{"compound": "SnNiLaSi", "space_group": "Cmcm, orthorhombic", "method": "SevenNet-0 (machine-learned potential)", "unit cell volume (16 atoms) [Å³]": 331.7}
{"compound": "Cr2Te3", "space_group": "P-31c, trigonal", "method": "GGA-PBEsol", "unit cell volume [Å³]": 473.3, "number of atoms in the cell": 20, "volume per atom [Å³]": 23.67}
{"compound": "MnP-type PtSi", "method": "r²SCAN-L", "unit cell volume (8 atoms) [Å³]": 122.9}
{"compound": "PbS", "space_group": "I4_1/amd, tetragonal", "method": "r²SCAN+rVV10", "unit cell volume (16 atoms) [Å³]": 413.8}
{"compound": "orthorhombic Ba2SiO4", "space_group": "Pnma, orthorhombic", "method": "r²SCAN", "unit cell volume [Å³]": 447.7, "number of atoms in the cell": 28}
{"compound": "InGaAsSb", "space_group": "C2/m, monoclinic", "method": "GGA-PBEsol", "unit cell volume [Å³]": 179.6, "number of atoms in the cell": 8, "volume per atom [Å³]": 22.45}
{"compound": "InTl2Cs3Cl6", "space_group": "C2/m, monoclinic", "method": "r²SCAN+rVV10", "unit cell volume (24 atoms) [Å³]": 873.8}
{"compound": "SnHfO4", "space_group": "R-3m, rhombohedral", "method": "MACE-MPA-0 (machine-learned potential)", "unit cell volume (hexagonal axes, Z = 3) [Å³]": 198.8}
{"compound": "In2Pd4Mg3", "space_group": "P-3m1, trigonal", "method": "BEEF-vdW", "unit cell volume [Å³]": 160.9, "number of atoms in the cell": 9}
{"compound": "Pt2GeSi", "space_group": "P2_1/c, monoclinic", "method": "WC", "unit cell volume [Å³]": 253.0, "number of atoms in the cell": 16}
{"compound": "AlLiGe", "space_group": "F-43m, cubic", "method": "r²SCAN", "unit cell volume (12 atoms) [Å³]": 212.6}
{"compound": "MoNaF6", "space_group": "C2/m, monoclinic", "method": "r²SCAN+U", "unit cell volume (Z = 2) [Å³]": 264.6, "volume per atom [Å³]": 16.54}
{"compound": "MnSr3AsF5", "space_group": "P6_3mc, hexagonal", "method": "r²SCAN+U", "unit cell volume [Å³]": 369.4, "number of atoms in the cell": 20}
{"compound": "VTi2Te4", "space_group": "C2/m, monoclinic", "method": "r²SCAN", "unit cell volume [Å³]": 350.0, "number of atoms in the cell": 14, "volume per atom [Å³]": 25.00}
{"compound": "NiCo2TiSi5", "space_group": "P3m1, trigonal", "method": "SCAN", "unit cell volume [Å³]": 117.8, "number of atoms in the cell": 9}
{"compound": "Sn2Zn2SrBa", "space_group": "P-3m1, trigonal", "method": "PET-OMat-S (machine-learned potential)", "unit cell volume (6 atoms) [Å³]": 182.6}